First-principles data

formula  symmetry  system  measured  functional  remark  result
Ba2PtPdSn4  Amm2  -  -  MACE-MPA-0 (machine-learned potential)  -  lowest Γ-point phonon frequency excluding acoustic modes (imaginary reported as negative) 47.71 cm-1
LaSbO<sub>2</sub>Se  Cmcm, #63  -  -  HSE  -  calculated smallest direct gap 3.35 eV; calculated band gap with SOC 3.06 eV; calculated minimum vertical band gap in the presence of SOC 3.26 eV
IrBr<sub>2</sub>Cl  C2/m, #12  -  -  r²SCAN+rVV10  -  single-layer ionization energy (IE) 6.14 eV; 1L electron affinity 3.98 eV; monolayer thickness between outermost atomic centers 2.79 Å; monolayer strain on release from the crystal 0.0 %; bulk interlayer spacing 5.92 Å; distance of closest approach between atoms of different layers 3.70 Å
Cd (0001)/wurtzite-type ZnO (11−20)  -  -  -  r²SCAN+rVV10  -  interlayer distance at the interface 2.20 Å
trigonal AgF₆FeZn  P3̄1c  for T = 300 K  -  r²SCAN+U  -  phonon thermal conductivity along the a axis 1.9 W/(m K); lattice contribution to the b-axis thermal conductivity 1.9 W/(m K); c-axis phonon thermal conductivity k<sub>ph</sub> 0.98 W/(m K)
Fd-3m Si(110) on F-43m ZnS(110)  -  -  the interface of Si with ZnS: valence band offset = 0.7 eV (in size, (111) face)  r²SCAN+rVV10 with HSE06 band edges  -  ΔE<sub>v</sub> (Si relative to ZnS) 1.69 eV
KYC8O8  P4/mcc  -  -  HSE  -  calculated smallest direct gap 3.81 eV; calculated band gap with SOC 3.71 eV
Ca<sub>6</sub>GaN<sub>5</sub>  P6<sub>3</sub>/mcm, #193  native Ga interstitial, at the allowed chemical potentials that minimize its formation energy  -  r²SCAN with HSE06 band edges  further charges may be stable  defect formation energy ΔH<sub>D</sub>,q (q = +3, E<sub>F</sub> = E<sub>V</sub>) -1.01 eV; defect formation energy ΔH<sub>D</sub>,q (q = +1, E<sub>F</sub> = E<sub>V</sub>) 0.46 eV
SrAg<sub>2</sub>Ta<sub>2</sub>O<sub>7</sub>  Immm, #71  -  -  r²SCAN  -  effective mass of electrons 0.58 m0
BeZnTe<sub>2</sub>  Pm, #6  -  -  GGA-PBEsol  -  reciprocal of the direction-averaged inverse hole effective mass 0.339 m0
C12H28Cd3N30O2  C2  -  -  r²SCAN+rVV10  -  Pugh's ratio B/G 2.75; longitudinal sound velocity 4.51 km/s; transverse acoustic velocity 2.23 km/s; mean acoustic wave velocity 2.50 km/s; Debye temp. 359 K; minimum lattice thermal conductivity 1.2 W/(m K)
CaAgZn<sub>2</sub>Al  Imm2, #44  -  -  DFT-LDA  -  mean atomic volume 18.4 A^3/atom
CsV3O8  P21/m  -  -  r²SCAN+rVV10  -  κ<sub>L</sub> along a at room temperature (BTE, r2SCAN) 2.62 W/(m K); component of the lattice thermal conductivity tensor along b at room temperature (DFT-r2SCAN, BTE) 2.28 W/(m K); c-axis phonon thermal conductivity κ<sub>ph</sub> at room temperature (Boltzmann transport equation, r²SCAN meta-GGA) 1.11 W/(m K); phonon mean free path at 50% cumulative lattice thermal conductivity at room temperature (BTE, r2SCAN) 10.8 nm; lattice contribution to the thermal conductivity at room temperature (directional average, single isotope per element, r2SCAN + BTE) 2.01 W/(m K); four-phonon scattering rate of heat-carrying phonons normalized to their total rate at room temperature (Boltzmann equation, r2SCAN functional) 8.1 %
MnFeAs<sub>4</sub>  P2/m, #10  -  -  rVV10  -  magnetization M 0.17 μ_B/atom
NbCoNiSi<sub>2</sub>  I-4m2, #119  -  -  PET-OMat-S (machine-learned potential)  without LO-TO splitting  highest optical phonon frequency at Γ 530 cm-1
Sr<sub>2</sub>Pd<sub>3</sub>ZnAs<sub>4</sub>  P-4m2, #115  -  -  r²SCAN  -  width of the energy range where the principal components of Re ε differ in sign 0.00 eV; ⟨ε<sub>2</sub>^inter⟩ (800–2500 nm) 31
CsSe<sub>3</sub>  P-1, #2  +0.8% strain applied along the [001] axis  -  DFT-LDA  -  effective mass of electrons 0.96 m0
Rb<sub>2</sub>ZrS<sub>3</sub>  Cmcm, #63  -  -  r²SCAN+rVV10  -  calculated smallest direct gap 2.04 eV
KNbO(P<sub>2</sub>O<sub>7</sub>)  P2<sub>1</sub>/c, #14  -  -  r²SCAN  -  phonon contribution to the Helmholtz free energy (T = 50 K) 87 meV per atom; phonon contribution to the Helmholtz free energy (T = 100 K) 85 meV per atom; phonon contribution to the Helmholtz free energy (T = 200 K) 75 meV per atom; phonon contribution to the Helmholtz free energy (T = 298 K) 58 meV per atom; phonon contribution to the Helmholtz free energy (T = 600 K) -26 meV per atom; phonon contribution to the Helmholtz free energy (T = 1000 K) -188 meV per atom
CaPd<sub>3</sub>Al<sub>2</sub>  P6/mmm, #191  -  -  r²SCAN  -  interband ε<sub>2</sub> at 0.5 eV 45; interband ε<sub>2</sub> at 0.75 eV 39; interband ε<sub>2</sub> at 1 eV 47; interband ε<sub>2</sub> at 1.25 eV 30; interband ε<sub>2</sub> at 1.5 eV 20; interband ε<sub>2</sub> at 2 eV 11
Ga<sub>2</sub>AsS<sub>4</sub>  P4/nnc, #126  -  -  r²SCAN  -  ΔE<sub>hull</sub> 64 meV per atom; E<sub>coh</sub> 3.47 eV atom⁻¹; density 3.60 g/cm3
C<sub>4</sub>H<sub>16</sub>Cl<sub>2</sub>CuN<sub>4</sub>O<sub>8</sub>  P-1, #2  -  -  r²SCAN+rVV10  -  Pugh's ratio B/G 2.12; longitudinal sound velocity 3.70 km/s; transverse acoustic velocity 1.99 km/s; mean acoustic wave velocity 2.22 km/s; Debye temp. 321 K; minimum lattice thermal conductivity 1.0 W/(m K)
MgZn<sub>3</sub>O<sub>4</sub>  Pmn2<sub>1</sub>, #31  -  -  r²SCAN  -  NLO coefficient d<sub>powder</sub> 4.73 pm/V; max. d<sub>SHG</sub> (all polarizations parallel) 10.4 pm/V; Miller's delta 0.221 pm/V
β′-Mg<sub>9</sub>Si<sub>5</sub>  -  (0001) slab, outermost layer Mg<sub>3</sub>Si, subsurface Si  -  r²SCAN  -  outward displacement of the outermost Si atoms relative to the slab centre 0.01 Å; outward displacement of the outermost Mg atoms relative to the slab centre -0.15 Å